DFT results

Calculations on Li₂Ni₂S₃O₁₂ (#15) with r²SCAN+U yield a total spin moment of 0.00 μB/formula unit.